Computed values

Calculations on Sc8SbAs3Te4 (R-3m) with r²SCAN yield an E_f of -1.43 eV per atom.